Crystal & Space group & Case & Theory & Remark & Result \\
\hline
CrPSeS$_3$ & C2/m, #12 & at 600 K & r²SCAN+rVV10 & - & phonon thermal conductivity in the a direction inside one 100 nm grain 4.8 W/mK; lattice contribution to the thermal conductivity along b within one grain of size 100 nm 3.1 W/mK; lattice contribution to the thermal conductivity along c within one grain of size 100 nm 0.62 W/mK \\
V$_2$WAl & P4/mmm, #123 & - & r2SCAN & - & enthalpy of formation -0.19 eV atom⁻¹ \\
Ca$_2$TiO$_4$ & Pnma, #62 & calcium monovacancy ($\mathrm{V_{Ca}}$), site 4a at 0 0 0 & r²SCAN with HSE06 band edges & further charges may be stable & emission FWHM at 300 K for electron capture in charge state -1 0.63 eV \\
Pd3Pt2Cu3 & Immm & - & r2SCAN & - & ⟨ε$_2$^inter⟩ (800–2500 nm) 52 \\
Pt$_2$SnS$_6$ & C2/m, #12 & - & GW (G0W0@r²SCAN) & - & calculated E$_g$^dir 2.30 eV; Z$_{VBM}$ 0.74; quasiparticle weight at the conduction band minimum 0.77; calculated E$_{gap}$ with SO coupling 2.03 eV; calculated lowest direct bandgap including spin-orbit interaction 2.30 eV \\
HfO2 & Pca21 & Ti on Hf's site next to a vacancy of Hf & HSE06 & the host may rearrange around Ti_Hf–v_Hf(-1); Ti_Hf–v_Hf can rearrange into a lower defect & defect magnetic moment μ in the q = -1 state 1 μ_B \\
AgHf$_2$TeO$_8$ & Cmmm, #65 & - & r2SCAN & elastically unstable & elastic stiffness constant C$_{11}$ 383 GPa; elastic stiffness constant C$_{12}$ 25.7 GPa; elastic stiffness constant C$_{13}$ 148 GPa; elastic stiffness constant C$_{22}$ 445 GPa; elastic stiffness constant C$_{23}$ 135 GPa; elastic stiffness constant C$_{33}$ 374 GPa \\
LMP & Cmcm, #63 & - & r²SCAN+U & - & mean Bader charge on lithium atoms 0.91 e; mean Bader charge on manganese atoms 1.60 e; mean Bader charge on phosphorus atoms 3.86 e; mean Bader charge on oxygen atoms -1.59 e \\
magnesium tin nitride & Pna2$_1$, #33 & tin interstitial ($\mathrm{Sn_{i}}$) & HSE06 & - & (+/0) donor level above the valence band 2.24 eV; (+/0) donor level below the conduction band 0.03 eV \\
Ba$_3$Ru$_2$O$_9$ & R$\bar{3}$c, #167 & at 600 K & r2SCAN & - & phonon thermal conductivity in the a direction inside one 100 nm grain 0.94 W/mK; lattice contribution to the thermal conductivity along b within one grain of size 100 nm 0.94 W/mK; lattice contribution to the thermal conductivity along c within one grain of size 100 nm 1.0 W/mK \\
GdPt$_2$Sn & P6$_3$/mmc, #194 & - & r2SCAN & - & number of 5s electrons per tin atom in filled states 1.4; E$_F$-referenced center of mass of the occupied Sn 5s partial DOS -8.15 eV; number of 5p electrons per tin atom in filled states 2.7; E$_F$-referenced center of mass of the occupied Sn 5p partial DOS -3.60 eV \\
CoCu & R-3m & - & r2SCAN & - & resistivity–mean free path product along the worst axis 12.4 ×10⁻¹⁶ Ω m²; spin polarization of the current 63 % \\